Q: What does r2SCAN with HSE06 band edges give for interstitial O in Mg2SiO4 (Cmc21) (in the growth that favours it most)?
A: The E_form (EF at midgap) is 3.48 eV.

Task: estimate the DFT (r2SCAN) result for orthorhombic W8Ru6CoNi (Cmmm).
Answer: crystal density 15.86 g/cm3, ⟨dNN⟩ 2.705 Å, lattice constant a 5.501 Å, b lattice parameter 15.21 Å, lattice parameter c 5.492 Å and average nearest-neighbor distance around Co (CN = 12) 2.711 Å

Task: estimate the PET-OMat-S (machine-learned potential) result for zinc-blende CdSe (F-43m) ((110)-plane biaxial strain: -3%, cell clamped out of plane).
Answer: lowest zone-centre optic mode frequency (negative when imaginary) 172.9 cm^-1

Task: estimate the r2SCAN with spin–orbit coupling result for electrons in LaInWO6 (P-31c).
Answer: S (900 K, doping 1e+18 cm⁻³) -673 μV K⁻¹, S (900 K, doping 1e+19 cm⁻³) -475 μV K⁻¹, S (900 K, doping 1e+20 cm⁻³) -282 μV K⁻¹ and S (900 K, doping 1e+21 cm⁻³) -118 μV K⁻¹

Q: What does DFT (r2SCAN) give for orthorhombic BaMgGa (Pnma)?
A: The unscreened intraband plasma energy is 2.84 eV, the lowest unscreened intraband plasma energy over electric-field directions is 2.46 eV, the lowest plasmon energy is 10.38 eV, the solar absorptance of an opaque sample is 46 %, the luminous transmittance of a 10 nm thick film is 26 % and the hyperbolic bandwidth is 0.00 eV.

Q: What does DFT (r2SCAN) give for Co2Ni2Ir (C2/m)?
A: The B0 is 239 GPa.

Q: What does hybrid DFT (HSE06) give for K2SmHoTe4 (P2/m) (remark: 4f levels left out)?
A: The calculated direct band gap is 1.87 eV, the calculated Eg (with SOC) is 1.57 eV and the calculated smallest direct gap including spin–orbit coupling (SOC) is 1.57 eV.

Task: estimate the DFT (r2SCAN) result for Ti3GeO8 (Cmmm) (remark: without LO-TO splitting).
Answer: highest phonon wavenumber at q = 0 (without LO–TO splitting) 817 cm^-1

Q: What does DFT (r2SCAN) give for orthorhombic CaCo2GeC (Cmcm)?
A: The 44 component of the elastic stiffness tensor in Voigt notation is 62.1 GPa, the 55 component of the elastic stiffness tensor in Voigt notation is 98.5 GPa and the 66 component of the elastic stiffness tensor in Voigt notation is 72.1 GPa.

Task: estimate the r2SCAN+rVV10 result for an Ag (111)/rock salt-structured HfC (110) stack.
Answer: interface distance d_int 2.29 Å

Q: What does r2SCAN+rVV10 give for Im-3m Cr(100) on P-31m BaSb2O6(11-20)?
A: The minimum atom–atom distance between film and substrate is 1.93 Å and the interface dipole potential is -0.78 eV.

Task: estimate the DFT (r2SCAN) result for the (100) surface of HoCrB4 (Pbam) (ending in B (out of HoCrB2) over B, HoCrB (out of HoCrB2) and B).
Answer: isotropic part of the surface stress tensor (positive for tension) 1.0 N/m

Task: estimate the DFT (r2SCAN) result for natrolite (Na2Al2Si3O10·2H2O).
Answer: energy spacing of the two uppermost valence bands 0.00 eV

Q: What does HSE06 with spin–orbit coupling give for p-type transport in cubic Na3PSe4?
A: The S (900 K, doping 1e+18 cm⁻³) is 695 μV K⁻¹, the S (900 K, doping 1e+19 cm⁻³) is 497 μV K⁻¹, the S (900 K, doping 1e+20 cm⁻³) is 303 μV K⁻¹ and the S (900 K, doping 1e+21 cm⁻³) is 138 μV K⁻¹.

Task: estimate the DFT (r2SCAN) result for cubic ScMg2Ag (F-43m).
Answer: number of 3d electrons per scandium atom in filled states 2.3, EF-referenced center of mass of the occupied Sc 3d partial DOS -1.13 eV, number of 4d electrons per silver atom in filled states 9.8 and EF-referenced center of mass of the occupied Ag 4d partial DOS -5.06 eV

Q: What does r2SCAN+rVV10 give for La3AuTe2 (C2/m)?
A: The ρ × λ (worst axis) is 54.4 ×10⁻¹⁶ Ω m².